DFT results

At the r²SCAN level, SrPbSn2O6 (space group P4/mmm) shows a cell volume V of 134.6 Å³, a number of atoms in the cell of 10 and a volume per atom of 13.46 Å³.
At the r²SCAN level, Ni3Pt4Zn (space group I4/mmm) shows a unit cell volume of 214.1 Å³ and a number of atoms in the cell of 16.
At the r²SCAN+U level, rubidium iron tetrafluoride (space group P4/mmm) shows a unit cell volume of 97.14 Å³, a number of formula units Z of 1 and a volume per atom of 16.19 Å³.
According to r²SCAN, La$_{2}$IrGe$_{2}$ (space group C2/m) has a unit cell volume (20 atoms) of 475.8 Å³.
At the CHGNet 0.3.0 (machine-learned potential) level, BaV$_{4}$O$_{9}$ (space group Pmmn) shows a volume of the unit cell of 352.7 Å³, a number of atoms in the cell of 28 and a volume per atom of 12.60 Å³.
At the GGA-PBEsol level, BeZnPb2Sb2As2 (space group P1) shows a unit cell volume of 218.9 Å³ and a number of formula units Z of 1.
According to SG4, RuCoNi2Al6 (space group P3m1) has a volume of the conventional unit cell (Z = 1) of 139.4 Å³.
At the EAM (force field) level, NiAg$_{3}$Cu$_{4}$ (space group Cm) shows a volume of the unit cell of 226.0 Å³ and a number of formula units Z of 2.
At the r²SCAN level, KBeH$_{3}$ (space group R3m) shows a unit cell volume (hexagonal axes, Z = 3) of 212.6 Å³.
According to HSE, HfMoVN$_{3}$ (space group Imm2) has a unit cell volume of 121.9 Å³ and a number of formula units Z of 2.
At the GGA-PBEsol level, Ca6AuAg (space group I4/mmm) shows a conventional cell volume of 505.0 Å³ and a number of formula units Z of 2.
According to r²SCAN+D3(BJ), ScAlN2 (space group R-3m) has a cell volume V (hexagonal axes) of 116.4 Å³ and a number of formula units Z of 3.